Simulation summary

crystal	symmetry	system	method	lowest ω<sub>opt</sub>(Γ) (< 0 if imaginary) [cm-1]
LaIn<sub>2</sub>BiTe<sub>4</sub>	P2/m	under biaxial strain of +3.6% in the (001) plane	r²SCAN	-34.47